First-principles data

compound; space group; functional; remark; result
tetragonal Sr2Ni4Sb3As; P-4m2; DFT (r2SCAN); -; "volume of the unit cell 198.6 Å³; number of formula units Z 1"
rhombohedral Lu4GeC2; R-3m; r2SCAN+D4; -; unit cell volume (hexagonal axes, 21 atoms) 407.6 Å³
hexagonal YScAl; P63/mmc; DFT (r2SCAN); -; cell volume (Z = 2) 144.5 Å³
tetragonal MnRh2In4; P4/mmm; DFT (r2SCAN); -; cell volume V (Z = 1) 131.4 Å³
rhombohedral ZnHfO3; R-3; DFT-PBEsol; -; "cell volume V (hexagonal axes) 342.3 Å³; number of atoms in the cell 30"
tetragonal Cu2AuTaTe4; P-42m; r2SCAN+D3; -; "unit cell volume 215.4 Å³; number of formula units Z 1; volume per atom 26.93 Å³"
orthorhombic HfCr2N; Immm; DFT-PBEsol; doubtful; "unit cell volume 202.0 Å³; number of atoms in the cell 16"
InGa2AlAs4; Pmm2; SOGGA; -; "cell volume V 190.4 Å³; number of formula units Z 1; volume per atom 23.80 Å³"